Q: What does r²SCAN give for LaYAgAl (space group P4mm)?
A: The nearest neighbours (Y–Ag) is 3.06 Å, the nearest neighbours (Y–Al) is 3.14 Å and the nearest neighbours (La–Al) is 3.28 Å.

Q: What does HSE give for interstitial As in CaMg2As2 (space group P-3m1, No. 164) (remark: further charges may be stable)?
A: The transition level above valence band (+3/+2) is 0.09 eV, the transition level below conduction band (+3/+2) is 1.82 eV, the transition level above valence band (+2/+1) is 0.28 eV, the transition level below conduction band (+2/+1) is 1.62 eV, the transition level above valence band (+1/-1) is 0.72 eV and the transition level below conduction band (+1/-1) is 1.18 eV.

Q: What does optB86b-vdW give for OsPt4 (space group R-3m, No. 166)?
A: The net magnetic moment is 0.00 μB/atom.

Q: What does r²SCAN give for Ca2Ni3Sn5 (space group Cmc21, No. 36)?
A: The nearest neighbours (Ni–Sn) is 2.53 Å, the nearest neighbours (Ca–Ni) is 2.83 Å and the nearest neighbours (Ca–Sn) is 3.12 Å.